Calculated properties

[HSE06] Na8Tl7Ni8BF48 in P1: unit cell volume = 1024 Å³, number of atoms in the cell = 72, volume per atom = 14.22 Å³
[vdW-DF-cx] CdCl2-type CoCl2 in R-3m: unit cell volume (hexagonal axes, Z = 3) = 170.5 Å³
[PBEsol] TaGe2Sb in R3m: unit cell volume (hexagonal axes, 12 atoms) = 242.0 Å³
[LDA] kesterite ZnCu2GeSe4: unit cell volume (Z = 2) = 331.7 Å³
[r2SCAN] IrCoNiSi6 (iridium cobalt nickel silicide) in Imm2: unit cell volume (Z = 2) = 242.9 Å³
[r2SCAN] VCrGe2O8 in Imm2: unit cell volume (24 atoms) = 227.6 Å³
[r²SCAN+rVV10] ThMnAsN in P4/nmm: unit cell volume (Z = 2) = 149.8 Å³
[PBEsol] PbSiCSn in Pmn21: unit cell volume = 159.2 Å³, number of atoms in the cell = 8
[PBEsol] intermetallic MnPd6In in Cmmm: unit cell volume (Z = 4) = 480.9 Å³
[MACE-MPA-0 (machine-learned potential)] intermetallic Ti3Mn5In in Imm2: unit cell volume (Z = 2) = 246.6 Å³
[SevenNet-l3i5 (machine-learned potential)] intermetallic SrAl4 in I4/mmm: unit cell volume = 223.6 Å³, number of formula units Z = 2, volume per atom = 22.36 Å³
[AM05] intermetallic ZrPdHg2 in P4/mmm: unit cell volume (4 atoms) = 75.21 Å³